Calculated properties

CuMg4Y5 [#123] was studied in r2SCAN, where its DOS(E_F) equals 0.75 per eV per atom.
AuPt5La8 [#82] was studied in r2SCAN, where its DOS(E_F) equals 1.00 per eV per atom.
Within r2SCAN, AlCuAsO [#129] is found to have a DOS(E_F) of 0.18 per eV per atom.
Rh6MgY5 [#71] was studied in r2SCAN, where its DOS(E_F) equals 0.31 per eV per atom.
Within r2SCAN, ZnIrFeTa [#216] is found to have a DOS(E_F) of 0.72 per eV per atom.
AlFeY [#74] was studied in r2SCAN, where its DOS(E_F) equals 0.55 per eV per atom.
Bi12Ir4Ca [#204] was studied in r²SCAN+rVV10, where its DOS(E_F) equals 0.27 per eV per atom.
AmAl3EuO7 [#35] was studied in r2SCAN, where its DOS(E_F) equals 0.80 per eV per atom.
CoTbSi3 [#107] was studied in r2SCAN, where its DOS(E_F) equals 0.29 per eV per atom.
MgPd8In2 [C2/m] was studied in r2SCAN, where its DOS(E_F) equals 0.35 per eV per atom.
MgThGe2 [#139] was studied in r2SCAN, where its DOS(E_F) equals 0.088 per eV per atom.
Zr5NbN6 [C2/m] was studied in r2SCAN, where its DOS(E_F) equals 0.33 per eV per atom.